Simulation summary

Q: What does PBEsol give for diamond cubic silicon?
A: The VRH Poisson's ratio is 0.230, the Vickers hardness predicted by an empirical model is 9.304 GPa, the polycrystalline longitudinal sound velocity is 8.701 km s⁻¹, the polycrystalline transverse sound velocity is 5.150 km s⁻¹ and the elastic Debye temperature θ_D is 624.9 K.
When it is measured, the Poisson's ratio is 0.27 (298 K), the Knoop hardness is 1150 kgf/mm² (cubic, 298 K), the longitudinal speed of sound is 8.47 km/s, the transverse speed of sound is 5.84 km/s and the Debye temperature is 640 K (bulk value).

Task: estimate the HSE06 result for CsSbTe2 [R3m].
Answer: V/N 39 A^3/atom

Q: What does HSE06 give for La3AgIn2S8 [I-42d]?
A: The calculated min. direct gap is 3.08 eV.

Task: estimate the r2SCAN+rVV10 and r2SCAN result for C4H14F5N2Sc [Ibam].
Answer: frequency ω of the strongest infrared-active mode 3033 1/cm, IR intensity of the most intense mode 2793 km/mol, total infrared absorption intensity 9896 km/mol and highest polar longitudinal optical phonon frequency 3492 1/cm